DFT results

PbNbO3 (Pm-3m) was studied in DFT (LDA), where its cell volume V (5 atoms) equals 64.38 Å³.

La3Pt3Bi4 (I-43d) was studied in r2SCAN+rVV10, where its unit cell volume equals 1052 Å³ and its number of atoms in the cell equals 40.

RbClO₃ (R3m) was studied in vdW-DF-cx, where its unit cell volume (hexagonal axes) equals 261.1 Å³, its number of atoms in the cell equals 15 and its volume per atom equals 17.41 Å³.

Within DFT-PBEsol, MgAg₂Sn (P4/mmm) is found to have a unit-cell volume (Z = 1) of 75.64 Å³.

Within r2SCAN+rVV10, AgInGeSe₄ (I-4) is found to have a volume of the conventional unit cell of 363.3 Å³ and a number of formula units Z of 2.

CaMn₆Ga₄Sn₂ (Amm2) was studied in DFT (r2SCAN), where its cell volume V (Z = 2) equals 446.7 Å³ and its volume per atom equals 17.18 Å³.

stillwellite-type BaBPO₅ was studied in mBEEF, where its unit-cell volume equals 312.2 Å³ and its number of atoms in the cell equals 24.

delta-Al3Ni2 (P-3m1) was studied in EAM (force field), where its volume of the conventional unit cell equals 78.68 Å³, its number of formula units Z equals 1 and its volume per atom equals 15.74 Å³.

Within r2SCAN+U, KMn₃Fe₂O₈(OH)₃ (P6₃/m) is found to have a unit cell volume (40 atoms) of 384.8 Å³.

Ga₂Te₃ (Cc) was studied in DFT-PBE, where its volume of the conventional unit cell (Z = 4) equals 655.2 Å³.

Within vdW-DF3-opt2, InAsO₃ (R-3) is found to have a volume of the conventional unit cell (hexagonal axes, 30 atoms) of 457.5 Å³ and a volume per atom of 15.25 Å³.

Within SevenNet-l3i5 (machine-learned potential), RuRh₃Co₂ (C2/m) is found to have a unit cell volume (12 atoms) of 158.2 Å³.

Ba₂CuTeO₆ (I4/mmm) was studied in DFT-PBE, where its unit cell volume equals 290.9 Å³ and its number of formula units Z equals 2.

Within r2SCAN+rVV10, Rb₂O (P-3m1) is found to have a unit cell volume (3 atoms) of 84.12 Å³.

antifluorite Rb₂S was studied in r2SCAN+D3, where its cell volume V equals 457.9 Å³, its number of atoms in the cell equals 12 and its volume per atom equals 38.16 Å³.

Within DFT (r2SCAN), AgCu₂TaSe₄ (P-42m) is found to have a cell volume (8 atoms) of 197.9 Å³ and a volume per atom of 24.74 Å³.

Within PET-OMat-S (machine-learned potential), PdCo4 (I4/m) is found to have a cell volume V (10 atoms) of 118.6 Å³.

Within PET-OMat-S (machine-learned potential), LaNiB₂ (Amm2) is found to have a unit cell volume (8 atoms) of 122.9 Å³.

Within DFT-PBE, GeZrO₄ (Pmmn) is found to have a volume of the conventional unit cell of 133.0 Å³, a number of formula units Z of 2 and a volume per atom of 11.09 Å³.

ZnMoO4 (C2/c) was studied in MACE-MPA-0 (machine-learned potential), where its unit cell volume equals 291.7 Å³ and its number of atoms in the cell equals 24.

Within r2SCAN+rVV10, TeO₃ (P321) is found to have a cell volume V (Z = 12) of 529.9 Å³.

Within MACE-MPA-0 (machine-learned potential), NpCl₃ (P6₃/m) is found to have a volume of the conventional unit cell (8 atoms) of 207.2 Å³ and a volume per atom of 25.90 Å³.

Within DFT-PBEsol, Au₂AgZn (P4mm) is found to have a unit cell volume (4 atoms) of 64.27 Å³ and a volume per atom of 16.07 Å³.

YAlN2 (P3m1) was studied in SevenNet-0 (machine-learned potential), where its unit cell volume (Z = 3) equals 175.7 Å³.